1. Sr2Cu2HfSe5 (#12): r2SCAN elastic stiffness C11 80.1 GPa, elastic stiffness C12 35.2 GPa, elastic stiffness C13 41.5 GPa, elastic stiffness C22 123 GPa, elastic stiffness C23 25.8 GPa, elastic stiffness C33 69.1 GPa
2. CuSe6F2 (P-1): r2SCAN+rVV10 elastic stiffness C45 7.1 GPa, elastic stiffness C46 -0.2 GPa, elastic stiffness C56 0.0 GPa
3. Ta8Nb2Al (#2): r2SCAN elastic stiffness C45 11.4 GPa, elastic stiffness C46 -9.2 GPa, elastic stiffness C56 -1.1 GPa
4. C9H7ClF3NO4S (P-1): r2SCAN+rVV10 elastic stiffness C24 -2.0 GPa, elastic stiffness C25 -1.5 GPa, elastic stiffness C26 0.9 GPa, elastic stiffness C34 -2.6 GPa, elastic stiffness C35 2.9 GPa, elastic stiffness C36 1.9 GPa